| Formula | Space group | Theory | Result |
|---|---|---|---|
| Rh5Ta3 | Amm2 | r2SCAN+SOC | volume of the unit cell 241.9 Å³; number of formula units Z 2 |
| Cu3CdS2Se2 | P3m1 | DFT-PBEsol | volume of the unit cell 158.7 Å³; number of formula units Z 1; volume per atom 19.84 Å³ |
| CuCdGe | Ima2 | DFT-PBEsol | volume of the unit cell (12 atoms) 198.1 Å³; volume per atom 16.51 Å³ |
| Cu2HfSrSb4 | P4mm | DFT-PBE | volume of the unit cell (Z = 1) 188.4 Å³; volume per atom 23.55 Å³ |
| ordered Ir2Ge0.5Si0.5 | P4mm | DFT-r2SCAN | volume of the unit cell 88.34 Å³; number of atoms in the cell 6 |
| CuNa2Sb | Cmcm | HSEsol | volume of the unit cell (16 atoms) 385.9 Å³ |
| Cd4As2I3 | Pa-3 | rev-vdW-DF2 | volume of the unit cell 2249 Å³; number of formula units Z 8 |
| CuPbF4 | I4/mcm | r2SCAN+U | volume of the unit cell 352.8 Å³; number of formula units Z 4 |